Calculated properties

Compound  Symmetry  Case  Method  Result
BiGa2IrO8  Cmmm  -  r2SCAN meta-GGA  largest spin magnetic moment in an atom-centered sphere 0.79 Bohr magnetons
Pr2(HPO3)3·H2O  P21/c  interstitial O, in equilibrium with the phases into which the crystal would decompose  r²SCAN with HSE06 band edges  E_form (E_F at midgap) 4.09 eV
Ba5Mg4Au4  I4/m  -  r2SCAN meta-GGA  volume 30.8 Å³/atom
Ba3U2PuS9  C2/m  -  r²SCAN+rVV10  net spin moment 0.53 Bohr magnetons per atom
Mg4Mo2O9  C2/c  -  r²SCAN+U  crystallographic density D_x 4.51 g cm⁻³; decomposition energy (negative if stable) 41 meV atom⁻¹
Nb2B2C  R-3m  spin-orbit: if heavy  r²SCAN with the coupling to phonons  Sommerfeld constant from r2SCAN with any spin-orbit coupling correction included 7.25 mJ/(mol K²)
SrPt4In6  I-42m  -  r2SCAN meta-GGA  Bader volume averaged over Sr sites 19.2 Å3; Bader volume averaged over Pt sites 24.7 Å3; Bader volume averaged over In sites 21.7 Å3
ZrCuGa  P6_3/mmc  -  r2SCAN meta-GGA  mean Bader charge on zirconium atoms 1.49 e; mean Bader charge on copper atoms -0.78 e; mean Bader charge on gallium atoms -0.71 e
TiNbWAl  P4mm  -  GGA-PBEsol  min. optical phonon freq. at Γ (imag. as negative) 154.7 cm^-1; phonon-limited basal-plane resistivity at room temperature 37.14 micro-ohm cm; phonon-limited resistivity along the c axis at room temperature 55.39 micro-ohm cm; λ_e-ph 0.492; electron mean free path at room temperature 6.119 nm
ordered Sr0.5Ca0.5Si  Amm2  -  r2SCAN meta-GGA  C11 112 GPa; C12 28.4 GPa; C13 24.7 GPa; C22 96.2 GPa; C23 31.8 GPa; C33 80.2 GPa
Y2MgNi9  R3m  -  r2SCAN meta-GGA  volume 13.6 Å³/atom
PbSe6Br2  C2/m  -  r²SCAN+rVV10  Pb 6s orbital occupancy per atom 2.0; Pb 6s-band center vs. VBM (occupied states) -7.04 eV; Pb 6p orbital occupancy per atom 1.5; Se 4p orbital occupancy per atom 4.0; Br 4p orbital occupancy per atom 5.4; Br 4p-band center vs. VBM (occupied states) -2.19 eV
Mg14NiCoO16  P4/mmm  -  r²SCAN+U  volume 9.3 Å³/atom
Pd3As  I-4  -  r²SCAN, with independent particles  film k at 365 nm 2.48; thin-film refractive index (n) at λ = 365 nm 2.12
ZnAl2S4  Fd-3m  Fe_Zn, optimal growth conditions for forming the defect  r²SCAN with HSE06 band edges  E_form at the VBM (q = +3) -0.36 eV; E_form at the VBM (q = +1) -1.33 eV; E_form at the VBM (q = 0) 0.00 eV; E_form at the VBM (q = -1) 2.77 eV
Ba2LaIrO6  Fm-3m  -  r2SCAN meta-GGA  ratio of bulk to shear moduli (K/G) 2.81; longitudinal sound velocity v_L 5.25 km s⁻¹; shear sound velocity 2.58 km s⁻¹; average elastic wave velocity v_m 2.90 km s⁻¹; Debye temperature (Θ_D) 344 K; minimum phonon thermal conductivity 0.92 W/m·K